Zr3YN4 (P63/mmc, No. 194) / r²SCAN / volume of the conventional unit cell 201.4 Å³ / number of atoms in the cell 16
BiTlCs2F6 (Fm-3m, No. 225) / SevenNet-l3i5 (machine-learned potential) / volume of the conventional unit cell (Z = 4) 987.4 Å³
Ni2Mg4CuO8 (P-1, No. 2) / r²SCAN+U / volume of the conventional unit cell 145.2 Å³ / number of formula units Z 1
Ga2O3 (R3m, No. 160) / GGA-PBEsol / volume of the conventional unit cell (hexagonal axes) 154.2 Å³ / number of formula units Z 3 / volume per atom 10.28 Å³